Calculations on V3GaN (space group Cmcm) with r²SCAN yield a volume per atom of 11.8 Å³ per atom.